Within MACE-MPA-0+D3(BJ) (machine-learned potential), Cd3S3O10 [P21] is found to have a conventional cell volume (Z = 2) of 436.9 Å³.
Within vdW-DF3-opt2, FeSi2 [Cmce] is found to have a volume of the unit cell of 594.2 Å³, a number of atoms in the cell of 48 and a volume per atom of 12.38 Å³.